When Li replacing Zn in rhombohedral ordered Cd₀.₈Zn₀.₂S (R3m) is calculated with HSE06 hybrid DFT (remark: further charges may be stable), the trap level Et − Ev (+/-) is 0.40 eV and the trap depth Ec − Et (+/-) is 1.80 eV.